Computed values

[r2SCAN+U] Mn3O2F4 (#14): ρ = 4.36 g/cc
[r2SCAN+rVV10] InGaIrS5 (#10), spin-unpolarized: ρ = 5.73 g/cc, E_coh = 4.23 eV atom⁻¹
[r2SCAN+rVV10] PrNi2Sn2 (#139): ρ = 8.17 g/cc, energy relative to competing phases = 49 meV atom⁻¹, electronic DOS g(E_F) = 0.67 per eV per atom
[DFT (PBEsol)] Ti3Pt2Cu2Al (Pmm2): ρ = 9.743 g/cc, average nearest-neighbor distance = 2.555 Å, unit cell dimension a = 4.426 Å, b-axis length = 4.494 Å, c = 5.894 Å, average of the 14 shortest interatomic distances from the Pt site = 2.834 Å
[r2SCAN meta-GGA] TaSiO4 (#2): ρ = 5.98 g/cc, energy relative to competing phases = 73 meV atom⁻¹, E_coh = 6.90 eV atom⁻¹
[r2SCAN meta-GGA] Fe3Pt (#47): ρ = 11.6 g/cc
[r2SCAN+U] Cs16Li16Co7O28(BO3)F (#1): ρ = 4.42 g/cc, energy relative to competing phases = 14 meV atom⁻¹
[r2SCAN meta-GGA] BaYCuO3 (#12): ρ = 5.33 g/cc, energy relative to competing phases = 74 meV atom⁻¹, E_coh = 5.74 eV atom⁻¹
[r2SCAN meta-GGA] Pb2O3 (#10): ρ = 9.12 g/cc, E_coh = 3.92 eV atom⁻¹; vs measured: Pb2O3 (monoclinic, P21/c): density = 10.05 g/cm³
[r2SCAN+rVV10] Nb2O5–SiO2 glass (37.9 mol% Nb2O5, 62.1 mol% SiO2) (remark: a learned potential made the glass): mass density = 3.297 g/cc, modulus of elasticity = 60.742 GPa, ⟨CN_cation⟩ = 4.736, mean bond length = 1.815 Å, energy of formation from the elements = -2.873 eV atom⁻¹
[r2SCAN+rVV10] Mn3SiSe5 (P-1): ρ = 5.03 g/cc, energy relative to competing phases = 27 meV atom⁻¹, E_coh = 3.95 eV atom⁻¹
[r2SCAN meta-GGA] Ti3Au2In (#123): ρ = 10.2 g/cc
[DFT (PBEsol)] VRuAs (Pnma): ρ = 8.96 g/cc, energy relative to competing phases = 72 meV atom⁻¹, electronic DOS g(E_F) = 0.65 per eV per atom
[DFT (PBEsol)] Ti3NbAl2C2 (#156): ρ = 4.74 g/cc, energy relative to competing phases = -12 meV atom⁻¹, electronic DOS g(E_F) = 0.34 per eV per atom
[r2SCAN+rVV10] Ge41Sb27S32 glass (at.%) (remark: a learned potential made the glass): mass density = 4.671 g/cc, modulus of elasticity = 38.604 GPa, average CN = 3.173, mean bond length = 2.531 Å, energy of formation from the elements = -0.033 eV atom⁻¹
[r2SCAN+U] Cu2Ta4O11 (P21): ρ = 8.13 g/cc